DFT results

## CrScO4 (No. 141)
PBEsol+SOC results
magnetic moment: 0.99 μB/formula unit

## I-WCu2S4 (No. 121)
DFT (r2SCAN) results
magnetic moment: 0.00 μB/formula unit

## VZnLa2O6 (No. 148)
DFT (r2SCAN) results
remark: another spin order may be lower
magnetic moment: 1.0 μB/formula unit

## Ba2NiIrO6 (Fm-3m)
r2SCAN+U results
magnetic moment: 0.00 μB/formula unit

## NiBi2S4 (No. 12)
r2SCAN+rVV10 results
magnetic moment: 0.00 μB/formula unit

## ReTi3O8 (No. 10)
DFT (r2SCAN) results
magnetic moment: 0.00 μB/formula unit

## Hg2SO4 (C2)
hybrid DFT (HSE06) results
magnetic moment: 0.00 μB/formula unit

## CuCoP2O8 (No. 11)
DFT (r2SCAN) results
magnetic moment: 0.00 μB/formula unit

## Fe5Tc (No. 164)
DFT (r2SCAN) results
magnetic moment: 0.00 μB/formula unit

## BePdF6 (P21/c)
DFT (r2SCAN) results
magnetic moment: 0.00 μB/formula unit

## Cr3W2V (No. 123)
DFT (r2SCAN) results
magnetic moment: 0.79 μB/formula unit

## LaSbTe3 (No. 62)
rev-vdW-DF2 results
magnetic moment: 0.00 μB/formula unit

## Co3Ti (No. 139)
WC results
magnetic moment: 2.94 μB/formula unit

## α-NaN3
r2SCAN+rVV10 results
magnetic moment: 0.00 μB/formula unit

## Co2Pd (I4/mmm)
DFT (LDA) results
magnetic moment: 3.79 μB/formula unit

## ThYB5 (No. 14)
DFT (r2SCAN) results
magnetic moment: 0.00 μB/formula unit

## Ba2YPaO6 (R-3)
DFT (r2SCAN) results
magnetic moment: 0.00 μB/formula unit

## Li3PS4 (P-43m)
DFT (r2SCAN) results
magnetic moment: 0.00 μB/formula unit

## SnLi8O6 (No. 148)
r2SCAN+rVV10 results
magnetic moment: 0.00 μB/formula unit

## PdMnF4 (No. 31)
r2SCAN+U results
magnetic moment: 0.00 μB/formula unit

## PbZr2C (No. 194)
DFT (r2SCAN) results
magnetic moment: 0.00 μB/formula unit

## InIrCa2 (No. 225)
DFT-PBE results
magnetic moment: 0.00 μB/formula unit

## Sn3YAs4 (No. 221)
DFT (r2SCAN) results
magnetic moment: 0.00 μB/formula unit

## Co6OF11 (No. 38)
r2SCAN+U results
magnetic moment: 1.00 μB/formula unit